First-principles data

formula, method, work of separation [J m-2], shortest nearest-neighbour distance across the interface [Å], interfacial dipole shift [eV]
monoclinic TiS₃(101) on top of monoclinic AlGa₃N₄(010) [wurtzite (11-20)], r²SCAN+rVV10, 0.37, 2.43, -0.04